cubic MnGa [P2₁3] (at p = 10 GPa) was studied in r²SCAN, where its density of states within about 0.2 eV of the Fermi level equals 0.472 states/eV per atom, its spin polarisation near the Fermi level equals -41.19 % and its largest spin moment on one atom equals 3.184 μB.
Within r²SCAN+rVV10, orthorhombic BaLaCuSe₃ [Cmcm] is found to have a volume of 27.5 Å³/atom.
Within r²SCAN shifted to the HSE06 gap, RbCrP2O5S2 [C2] is found to have a refractive index at long wavelengths of 1.75, an electronic permittivity of 3.05, a refractive index at 589 nm of 1.78, a birefringence at long wavelengths of 0.090, a birefringence at 589 nm of 0.113 and a Abbe number of 28.
rhombohedral LiIrO₂ [R-3m] was studied in BEEF-vdW, where its electron effective mass equals 1.09 m_e.
Within r²SCAN+rVV10 with HSE06 band edges, the Fm-3m BaO(100)/Fm-3m KI(110) interface, coincidence cell 2 is found to have a valence offset (film less substrate) of 1.27 eV and a conduction offset (film less substrate) of -0.210 eV.
Ga impurity on a mixed (Ge,Si) site at the interface between Ti₅Si₃(0001) and Si₀.₅Ge₀.₅(111) (areal density 1.88 × 10¹⁴ cm⁻²) was studied in HSE06 (remark: another sort of site lies lower; the contact is strongly strained; an idealized interface; the same calculation in r2SCAN failed its lab check), where its energy relative to the main interface site (in place of Si, in the interior of Si0.5Ge0.5) equals 0.97 eV, its energy relative to the main interface site (in place of Ge, in the third atomic layer of Si0.5Ge0.5) equals 0.36 eV, its energy relative to the main interface site (in place of Si, in the second atomic layer of Si0.5Ge0.5) equals 0.00 eV and its energy relative to the main interface site (in place of Si, in the interior of Ti5Si3) equals 1.04 eV.
Within HSE06, orthorhombic BaBeO₂ [Cmce] is found to have a calculated least direct gap of 5.71 eV.
Within r²SCAN+rVV10, P-3m1 Sb₂Te(0001) deposited on P6₃/mmc WSe₂(0001) is found to have a shortest distance across of 3.58 Å and an interface dipole of 0.153 eV.
Within r²SCAN+rVV10 with HSE06 band edges, the P6₃mc GaN(11-20)/R-3c Al₆Ge₅(10-11) interface is found to have a valence offset (film less substrate) of -1.86 eV and a conduction offset (film less substrate) of 0.54 eV.
cubic Ti₃Rh [Fm-3m] was studied in HSE12s (remark: not the ground state), where its largest spin moment on one atom equals 1.626 μB, its Poisson's ratio (Hill average) equals 0.276, its longitudinal speed of sound in a polycrystal equals 6.420 km/s, its transverse speed of sound in a polycrystal equals 3.573 km/s and its elastic Debye temperature equals 473.4 K.
Within HSE06, the (110) surface of Mn2IrSi [F-43m] (6.1 Å film) is found to have a calculated band gap of 0.00 eV.
Within r²SCAN+U, monoclinic VO₂Te [C2/m] (remark: has imaginary modes) is found to have a most imaginary phonon frequency of -106 cm-1.
Y3UN4 [I4/mmm] was studied in r²SCAN, where its sizes of spin moments (with spin-orbit coupling, U) equals 1.30 μB and its net spin moment (with spin-orbit coupling) equals 1.77 μB per formula unit.
Within r²SCAN, rhombohedral CaLa₂ZrO₆ [R3] (at T = 600 K) is found to have a frequency below which heat is carried (50%) of 46 cm-1 and a frequency below which heat is carried (90%) of 94 cm-1.
Sc5Si3 on Si(001), with segregated In was studied in r²SCAN, where its interface energy equals 0.83 J/m².
Within r²SCAN with HSE06 band edges, a niobium-on-hafnium substitution in monoclinic hafnium molybdate [C2/c] (remark: further charges may be stable) is found to have a zero phonon line (hole capture at charge 0) of 3.54 eV, a relaxation energy (hole capture at charge 0) of 0.78 eV, a mean phonon energy (hole capture at charge 0) of 75 meV, a lower bound on the Huang Rhys factor (hole capture at charge 0) of 10.4, a classical barrier to nonradiative capture (hole capture at charge 0) of 2.42 eV and an emission peak if radiative (hole capture at charge 0) of 2.75 eV.
Within r²SCAN, SrNiCu [P-6m2] is found to have a bulk modulus of 61 GPa.
monoclinic ordered ZrBr₁.₅Cl₁.₅ [Pm] was studied in r²SCAN+rVV10, where its field gradient Vzz (Zr) equals -13.3 ×10²¹ V/m², its field gradient's asymmetry (Zr) equals 0.10, its quadrupole coupling size (Zr) equals 56.7 MHz and its highest NQR line (Zr) equals 17.0 MHz.
Within r²SCAN+rVV10, the (201) surface plane of monoclinic RuGa₁₅Bi₈P₈ [C2] is found to have a surface energy of 0.72 J/m2.
Within r²SCAN+rVV10, I4₁md NbAs(001) deposited on Pa-3 PtP₂(100) is found to have a shortest distance across of 2.44 Å.
Within HSE06 + SOC, electrons in zircon-type ScVO4 [I41/amd] is found to have a Seebeck coefficient at 300 K (doping 1e+18 per cm³) of -504 μV/K, a Seebeck coefficient at 300 K (doping 1e+19 per cm³) of -308 μV/K, a Seebeck coefficient at 300 K (doping 1e+20 per cm³) of -132 μV/K and a Seebeck coefficient at 300 K (doping 1e+21 per cm³) of -35 μV/K.
Within PBEsol, BeHgCdS3 [Imm2] is found to have a calculated band gap of 0.92 eV.
Within r²SCAN+rVV10 with HSE06 band edges, a film of Fm-3m Al(111) on Fd-3m Lu₂Sn₂O₇(110) (remark: this method failed a lab check: a barrier's change between two metals on one substrate) is found to have an electron barrier of 2.05 eV and a hole barrier of 2.40 eV.
Within r²SCAN, hexagonal Ba₂InAlO₅ [P6₃/mmc] is found to have a formation energy of -2.79 eV/atom.